Simulation summary

Compound & Symmetry & Case & Theory & Remark & Result \\
\hline
film of hexagonal rhenium(0001) on rhombohedral scandium borate (101̄1) & - & - & r2SCAN+rVV10 & - & minimum atom–atom distance between film and substrate 2.15 Å; interface dipole 1.30 eV \\
In₆IrSe₂S & P1 & tin at the indium position (site 6 of 6), x_Sn = 16.7% & DFT (r2SCAN) & doubtful: the average over energy may be far from the value at the Fermi level itself, and can even change the other way & electronic density of states near the Fermi level (within about 0.4 eV) 0.119 states/eV per atom \\
SnGe₃Si₆ & I4̄m2 & - & DFT (PBEsol) & - & lowest zone-centre optic mode frequency (negative when imaginary) 62.34 1/cm \\
C₁₆H₁₀AgClN₄O₆ & P1̄ & - & r2SCAN+rVV10 shifted to the HSE06 gap & - & direct absorption onset at α = 1 μm⁻¹ 3.53 eV; computed absorption edge offset above Eg 0.03 eV; direct absorption onset at α = 10 μm⁻¹ 3.91 eV; absorption coefficient at 589 nm from direct transitions 0.00 per μm; ideal solar cell efficiency for a 0.5 μm thick absorber with direct absorption only 0.8 % \\
AgPdCaSi₂ & I4̄m2 & - & hybrid DFT (HSE06) & - & computed Eg 0.0 eV \\
SnPbCs₂GeTe₄ & Cm & - & PBEsol+D3 & doubtful: it includes the strain energy of another functional's geometry & formation energy referenced to the C2/m phases of Cs₂PbSn₂Te₄ and Cs₂PbGe₂Te₄ -4.188 meV atom⁻¹ \\
AuSCl5 & P21/c & - & r2SCAN+rVV10 & - & avg. Bader vol. (Au) 21.3 Å^3; avg. Bader vol. (S) 16.6 Å^3; avg. Bader vol. (Cl) 28.8 Å^3 \\
PtTe2 & P-3m1 & -1% uniaxial strain along [11-20] & PET-OMat-S (machine-learned potential) & - & lowest zone-centre optic mode frequency (negative when imaginary) 108.8 1/cm \\
AuPd₂Pt & R3̄m & - & EAM (force field) & - & average volume per atom 15 A^3/atom \\
CoMnP₆ & C2/m & - & r2SCAN + SOC & - & Co orbital magnetic moment (spin quantization axis along b) 0.003 μ_B \\
C₇H₇BrO₄ & P1̄ & - & SevenNet-0+D3(BJ) (machine-learned potential) & - & bulk modulus K 9 GPa \\
Ir₂MnV & P4/mmm & - & DFT (r2SCAN) & - & μ_0M_s 0.40 T; Fermi-level spin polarization -45 % \\